DFT results

[r²SCAN] Mg2ZnSb2 (space group P3m1): shear modulus μ = 20.7 GPa, Young's modulus of elasticity = 54.4 GPa, ν = 0.31, density = 4.81 g/cm3, bulk modulus under hydrostatic loading = 48.6 GPa, A^U = 1.3
[PBEsol+DMFT] orthorhombic CoAu3Ni3 (space group Imm2): largest lasting magnetic moment of any d shell in the paramagnetic regime = 1.589 μB, instantaneous d-shell moment (maximum over sites) = 1.849 μB
[HSE] trigonal RbInBiH (space group P3m1): computed smallest valence-to-conduction band gap at the same k-point = 0.430 eV, mh* (harmonic average over directions) = 0.076 m0
[r2SCAN with spin–orbit coupling] cubic cesium closo-dodecaborate (space group Fm-3), n-type carriers: Seebeck coefficient at 300 K and a carrier concentration of 1e+18 cm⁻³ = -419 μV/K, Seebeck coefficient at 300 K and a carrier concentration of 1e+19 cm⁻³ = -227 μV/K, Seebeck coefficient at 300 K and a carrier concentration of 1e+20 cm⁻³ = -76 μV/K
[r²SCAN] NbC (space group P63/mmc): density of states within about 0.4 eV of the Fermi energy = 0.374 states/eV per atom, isotropic shear modulus μ (Hill approximation) = 162.3 GPa, VRH-averaged elastic modulus E = 414.6 GPa, energy relative to the rock-salt phase = 18.54 meV/atom, Voigt-Reuss-Hill Poisson ratio ν_VRH = 0.277, longitudinal sound speed in the polycrystalline material = 8.242 km s⁻¹; vs measured: NbC (Fm-3m): Young's modulus 580 GPa; NbC (cubic, Fm-3m): shear modulus 200 GPa (293 K); NbC (fcc, Fm-3m): Poisson's ratio 0.21
[PET-OMat-S (machine-learned potential)] Ba4Mg2PtAuSn4 (space group Imm2) (remark: without LO-TO splitting): highest optical phonon frequency at Γ = 259 cm^-1
[r²SCAN] Y2Ni3Ge2 (space group C2/m): ħω_p (intraband, unscreened) = 3.52 eV, unscreened plasma energy (minimum over polarisation directions) = 2.30 eV, energy of the lowest plasmon mode = 15.92 eV, solar-weighted absorptance of an optically thick sample = 45 %, T_vis of a 10 nm film = 28 %, spectral extent of optical hyperbolicity = 0.00 eV
[r²SCAN] cubic ZrCoNiSn (space group F-43m): 5s-projected electron count per Sn site in the occupied bands = 1.3, normalized first moment of the occupied Sn 5s projected density of states about EF = -9.09 eV, 5p-projected electron count per Sn site in the occupied bands = 3.2, normalized first moment of the occupied Sn 5p projected density of states about EF = -4.21 eV
[r2SCAN+rVV10 shifted to the HSE06 gap] monoclinic CsRb2TlCl4 (space group P2/m): absorption threshold for vertical transitions at α = 1 μm⁻¹ = 5.23 eV, computed absorption onset energy minus bandgap = 0.10 eV, absorption threshold for vertical transitions at α = 10 μm⁻¹ = 5.62 eV, α_direct at λ = 589 nm = 0.00 per μm, ideal solar conversion efficiency of a 0.5 micron thick PV cell without phonon-assisted absorption = 0.0 %
[r²SCAN] orthorhombic LaCu4Si2 (space group Cmmm): ħω_p (intraband, unscreened) = 5.73 eV, unscreened plasma energy (minimum over polarisation directions) = 5.22 eV, energy of the lowest plasmon mode = 14.66 eV, solar-weighted absorptance of an optically thick sample = 40 %, T_vis of a 10 nm film = 30 %, spectral extent of optical hyperbolicity = 0.00 eV
[HSE06 with spin–orbit coupling] rhombohedral zinc tin arsenide (space group R3m): undoped electrical conductivity over relaxation time along the a axis at 300 K = 0.36 ×10¹⁸ per Ω m s, undoped electrical conductivity over relaxation time along the a axis at 600 K = 1.6 ×10¹⁸ per Ω m s, undoped electrical conductivity over relaxation time along the a axis at 900 K = 3.5 ×10¹⁸ per Ω m s, ratio of c-axis electrical conductivity to relaxation time at 300 K without doping = 0.20 ×10¹⁸ per Ω m s, ratio of c-axis electrical conductivity to relaxation time at 600 K without doping = 0.85 ×10¹⁸ per Ω m s, ratio of c-axis electrical conductivity to relaxation time at 900 K without doping = 2.1 ×10¹⁸ per Ω m s
[r²SCAN] CsIn3 (space group I-4m2), -1% uniaxial strain along [001]: energy relative to the unstrained structure = 0.642 meV/atom, σ (uniaxial, tension positive) = -0.548 GPa